{"compound": "Ba2CaFeV2F14", "space_group": "No. 15", "method": "r²SCAN+U", "electric field gradient Vzz at Ba [×10²¹ V/m²]": 5.31, "EFG asymmetry (Ba)": 0.54, "magnitude of e²qQ/h at the Ba site [MHz]": 30.3, "highest zero-field quadrupole resonance frequency of the Ba nuclei [MHz]": 15.9, "electric field gradient Vzz at Ca [×10²¹ V/m²]": -2.68, "EFG asymmetry (Ca)": 1}
{"compound": "GaAlO3", "space_group": "No. 148", "method": "DD-RSH-CAM with spin-orbit coupling", "theoretical DD-RSH-CAM Eg(min. direct) − Eg(fundamental) [eV]": 0.09}
{"compound": "GeP2Se6", "space_group": "R3", "method": "r²SCAN+rVV10", "electron effective mass m* [mₑ]": 0.23}
{"compound": "V4Mo3Ru", "space_group": "P4/mmm", "method": "DFT-r2SCAN", "remark": "metallic, and in good metals electrons carry most of the heat", "Pugh's ratio B/G": 2.47, "vl [km/s]": 6.61, "transverse wave speed cT [km/s]": 3.39, "average sound velocity [km/s]": 3.80, "TD [K]": 469, "glass limit of κ_lat [W/(m K)]": 1.3}
{"compound": "TlRhS2", "space_group": "No. 166", "method": "r²SCAN+rVV10", "net magnetization [μ_B/atom]": 0.00}
{"compound": "NiCr2GeO6", "space_group": "No. 146", "method": "r²SCAN+U", "maximum local magnetic moment [μB]": 2.42, "saturation magnetisation μ_0M_s [T]": 0.00, "energy advantage of parallel spin alignment over the best alternative arrangement [meV per magnetic atom]": -54}
{"compound": "Ag2Ti4O9", "space_group": "No. 12", "system": "antisite Ti on the Ag sublattice, Wyckoff position 4i (0.02, 0, 0.38)", "method": "r²SCAN with HSE06 band edges", "remark": "further charges may be stable", "(+3/+2) charge transition level above the VBM [eV]": 1.67, "(+3/+2) charge transition level below the CBM [eV]": 1.51, "(+2/0) charge transition level above the VBM [eV]": 2.69, "(+2/0) charge transition level below the CBM [eV]": 0.49}
{"compound": "AgIrS2", "space_group": "No. 13", "system": "193Ir Mössbauer resonance", "method": "DFT-r2SCAN", "Ir isomer shift relative to Ir metal [mm/s]": -0.53}
{"compound": "NaV3(SO4)2(OH)6", "space_group": "No. 166", "method": "r²SCAN+U", "mean V spin magnetic moment including the spin polarization it induces [μB]": 2}
{"compound": "MgZr2Nb", "space_group": "P4/mmm", "method": "DFT-r2SCAN", "ωp [eV]": 3.60, "r.m.s. Fermi speed [×10⁵ m/s]": 3.32, "resistivity–mean free path product (ρλ) [×10⁻¹⁶ Ω m²]": 13.7, "lowest plasma frequency ωp [eV]": 3.33, "Drude plasma energy (maximum over directions) [eV]": 3.73, "resistivity–mean free path product along the best axis [×10⁻¹⁶ Ω m²]": 12.5}
{"compound": "Cu2InO4", "space_group": "I41/a", "method": "DFT-r2SCAN", "mean atomic volume [Å³/atom]": 10.3}
{"compound": "CaIn4Sn", "space_group": "No. 63", "method": "DFT-r2SCAN", "avg. Bader vol. (Ca) [Å³]": 15.1, "avg. Bader vol. (In) [Å³]": 28.1, "avg. Bader vol. (Sn) [Å³]": 30.7}
{"compound": "K2CoS2", "space_group": "No. 72", "method": "r²SCAN+rVV10", "avg. Bader vol. (K) [Å³]": 21.8, "avg. Bader vol. (Co) [Å³]": 12.3, "avg. Bader vol. (S) [Å³]": 34.8}
{"compound": "TaW4Mo5 (101) surface", "space_group": "No. 123", "system": "film 9.3 angstroms in thickness", "method": "DFT-PBEsol", "surface energy γ [J m-2]": 3.83}
{"compound": "TiCrFeAl", "space_group": "F-43m", "method": "r²SCAN with spin–orbit coupling", "spin magnetisation [T]": 0.66}
{"compound": "Li2In2SiS6", "space_group": "Cc", "system": "at 600 K", "method": "DFT-r2SCAN", "median free path ℓ of the phonons that carry heat [nm]": 28, "median group velocity of heat-carrying phonons [km/s]": 2.2, "median phonon scattering time for heat-carrying modes [ps]": 11}
{"compound": "NbVO4", "space_group": "No. 20", "method": "DFT-HSE06", "theoretical min. direct gap [eV]": 1.11}
{"compound": "ordered W1.5Mo1.5ReSi8", "space_group": "No. 47", "method": "DFT-r2SCAN", "mean atomic volume [Å³/atom]": 13.3}
{"compound": "Zr6TiGa2", "space_group": "P-62m", "method": "DFT-r2SCAN", "magnitude of e²qQ/h at the Ga site [MHz]": 7.24, "highest zero-field quadrupole resonance frequency of the Ga nuclei [MHz]": 3.62}
{"compound": "V2NbIr3", "space_group": "P4/mmm", "method": "DFT-HSE06", "C33 [GPa]": 479.1, "C44 [GPa]": 155.7, "polycrystalline Poisson's ratio ν (Hill average)": 0.322, "longitudinal wave velocity of the polycrystalline aggregate [km/s]": 5.547, "S-wave velocity of the polycrystalline material [km/s]": 2.842, "θD^el [K]": 391.8}
{"compound": "Bi2GaSbTe6", "space_group": "No. 1", "method": "PET-OMat-S (machine-learned potential)", "remark": "doubtful: it includes the strain energy of another functional's geometry", "formation energy [eV per atom]": -0.18}
{"compound": "AgInGa6", "space_group": "Pmm2", "method": "DFT-r2SCAN", "Ag 4d PDOS at EF (states/eV/Ag atom)": 0.055, "In 5s PDOS at EF (states/eV/In atom)": 0.11, "In 5p PDOS at EF (states/eV/In atom)": 0.17, "Ga 4s PDOS at EF (states/eV/Ga atom)": 0.078, "Ga 4p PDOS at EF (states/eV/Ga atom)": 0.24}
{"compound": "Os2Zn2B", "space_group": "No. 63", "method": "DFT-r2SCAN", "density [g/cc]": 13.71, "energy relative to the most stable decomposition products [meV/atom]": 169, "cohesive energy per atom [eV per atom]": 5.05, "electronic density of states at the Fermi level N(EF) [per eV per atom]": 0.53}
{"compound": "Li2B2S5", "space_group": "No. 63", "method": "DFT-r2SCAN", "bulk modulus B0 [GPa]": 21}